Crystal; Space group; Method; Result
calcium tin cadmium oxide (CaSn2CdO4); Pm; DFT-LDA; "unit-cell volume 139.0 Å³; number of formula units Z 1"
EuAgTeF; P4/nmm; r2SCAN meta-GGA; "unit-cell volume 177.2 Å³; number of atoms in the cell 8; volume per atom 22.15 Å³"
CuS2; Pa-3; DFT (PBE); "unit-cell volume 197.3 Å³; number of formula units Z 4"
Bi4As2S3; P-3m1; r2SCAN+rVV10; unit-cell volume (Z = 1) 243.8 Å³
2H-copper aluminum dioxide; -; PBE+D3; "unit-cell volume 80.40 Å³; number of formula units Z 2; volume per atom 10.05 Å³"
SnSiGe2; Pm; GFN1-xTB (tight binding); "unit-cell volume 202.8 Å³; number of formula units Z 2"
potassium lanthanum strontium fluoride (KLaSrF6); P3; HSE06 hybrid DFT; "unit-cell volume 138.7 Å³; number of formula units Z 1"
TaSi7C8; P3m1; DFT (PBE); unit-cell volume (Z = 1) 176.1 Å³